First-principles data

## AcS4U in No. 15
r2SCAN+rVV10 results
net moment: 0.00 μB per atom

## 2H-CrS2 in P63/mmc, j: 1.0, double counting: following, bands: pbesol, kelvin: 600
PBEsol+DMFT at 600 K with J = 1 eV results
magnetic ions' share of the states at the poorer edge of the gap by DMFT, taken as 0 if there is no gap or a wide band sets it: 0.00 %

## BO4V in No. 82
HSE06 hybrid DFT results
calculated band gap: 4.50 eV

## HfZrInC in P-3m1
r2SCAN meta-GGA results
quadrupole coupling size (Zr): 20.8 MHz
highest NQR line (Zr): 6.25 MHz
field gradient Vzz (In): -26.6 ×10²¹ V/m²
field gradient's asymmetry (In): 0.00
quadrupole coupling size (In): 497 MHz
highest NQR line (In): 82.8 MHz

## Ba5Ca2Nb3O15 in No. 87
r2SCAN meta-GGA results
field gradient Vzz (Ca): 1.23 ×10²¹ V/m²
field gradient's asymmetry (Ca): 0.26
quadrupole coupling size (Ca): 1.21 MHz
highest NQR line (Ca): 0.258 MHz

## MgMnGa2O6 in R3, at 300 K
r2SCAN+U results
lattice thermal conductivity (a): 12 W/(m K)
lattice thermal conductivity (b): 12 W/(m K)
lattice thermal conductivity (c): 12 W/(m K)

## Ni3Rh3Ta2 in No. 47
r2SCAN meta-GGA results
elastic constant (C11): 386 GPa
elastic constant (C12): 189 GPa
elastic constant (C13): 215 GPa
elastic constant (C22): 376 GPa
elastic constant (C23): 199 GPa
elastic constant (C33): 386 GPa

## AgPd3Pt2 in No. 123
r2SCAN meta-GGA results
shear modulus: 56.6 GPa
Young's modulus: 154 GPa
Poisson ratio: 0.36
density: 14.7 g/cm³
hydrostatic bulk modulus: 189 GPa
universal anisotropy index: 1.1

## BaRb2S7U2 in No. 139
r2SCAN+rVV10 results
field gradient Vzz (Rb): -0.52 ×10²¹ V/m²
field gradient's asymmetry (Rb): 0.00
quadrupole coupling size (Rb): 1.67 MHz
highest NQR line (Rb): 0.833 MHz
field gradient Vzz (Ba): -0.44 ×10²¹ V/m²
field gradient's asymmetry (Ba): 0.00

## LaO6Tl3 in No. 11
r2SCAN meta-GGA results
electron mass (at 14° from [10−1]): 0.17 m_e
electron mass (along b): 0.20 m_e
electron mass (at 14° from [101]): 0.23 m_e

## Ag3Sc3AlSe8 in R-3m
r2SCAN meta-GGA results
field gradient Vzz (Al): -0.49 ×10²¹ V/m²
field gradient's asymmetry (Al): 0.00
quadrupole coupling size (Al): 1.73 MHz
highest NQR line (Al): 0.519 MHz

## beta-gallia, iron on the gallium site paired with tin on the gallium site (Fe(Ga)–Sn(Ga))
HSE06 hybrid DFT results
net spin moment (charge +1): 5 μB
net spin moment (charge 0): 4 μB

## MoV2Zn in No. 123
r2SCAN meta-GGA results
field gradient Vzz (V): -0.81 ×10²¹ V/m²
field gradient's asymmetry (V): 0.00
quadrupole coupling size (V): 1.02 MHz
highest NQR line (V): 0.219 MHz
field gradient Vzz (Mo): 4.40 ×10²¹ V/m²
field gradient's asymmetry (Mo): 0.00

## A-site-ordered perovskite Cu3Mn4O12Y
r2SCAN+U results
plasma frequency: 2.01 eV
rms Fermi velocity: 2.96 ×10⁵ m/s
resistivity times mean free path: 39.1 ×10⁻¹⁶ Ω m²
spin polarisation of current: 100 %

## Ga3MnRh2Ti3 in No. 189
r2SCAN meta-GGA results
interband ε2 (3 eV): 23
interband ε2 (5 eV): 10

## CaNi2Ti in No. 123
r2SCAN meta-GGA results
permittivity at 633 nm (ε1): 1.5
permittivity at 633 nm (ε2): 20

## Cs5FH4 in No. 166
r2SCAN+D3(BJ) results
lowest optical phonon at the zone centre (negative if imaginary): 26.18 cm⁻¹
mean electronic relative permittivity: 2.781
long-wavelength refractive index (mean over directions): 1.668
birefringence (extraordinary less ordinary index): -0.001

## ClF3Rb4 in No. 65
r2SCAN+rVV10 results
energy above hull: 52 meV/atom
cohesive energy: 3.62 eV/atom
density: 3.60 g/cm³

## AgTe2 in Pa-3, neutral Ag vacancy, Ag-rich
r2SCAN+rVV10 results
defect formation energy: 0.85 eV

## magnesium orthotellurate in No. 148, magnesium-site vacancy (V(Mg)), in the growth that favours it most
r2SCAN with HSE06 band edges results
formation energy with Fermi level at valence band top (charge +2): 2.46 eV
formation energy with Fermi level at valence band top (charge +1): 3.42 eV
formation energy with Fermi level at valence band top (charge -1): 5.59 eV
formation energy with Fermi level at valence band top (charge -2): 8.05 eV

## Au3F7Si in No. 8
r2SCAN meta-GGA results
calculated smallest direct gap: 0.881 eV

## Al2Na2S6Sn in No. 12
r2SCAN meta-GGA results
energy above hull: 18 meV/atom
cohesive energy: 3.91 eV/atom
density: 3.04 g/cm³
formation energy with spin-orbit coupling: -1.147 eV/atom

## O7Sc2V2 in No. 227
r2SCAN+U results
shear modulus: 102 GPa
Young's modulus: 265 GPa
Poisson ratio: 0.30
density: 4.43 g/cm³
hydrostatic bulk modulus: 223 GPa
universal anisotropy index: 0.45

## LaAg2Cd8In in I41/amd
r2SCAN meta-GGA results
density: 8.65 g/cm³
energy above competing phases: 10 meV/atom
cohesive energy: 1.93 eV/atom
states at Fermi level: 0.20 per eV per atom